DFT results

## GeCO4 (space group Cc, No. 9)
RPBE results
cell volume (Z = 4): 286.5 Å³

## alpha-cristobalite GeO2 (space group P41212)
DFT-PBEsol results
volume of the conventional unit cell: 178.5 Å³
number of formula units Z: 4

## ordered KBr0.8I0.2 (space group C2/m, No. 12)
DFT-PBEsol results
volume of the unit cell (20 atoms): 731.2 Å³
volume per atom: 36.56 Å³

## Ba5Se4Te (space group Immm, No. 71)
DFT-HSE06 results
unit cell volume: 757.0 Å³
number of formula units Z: 2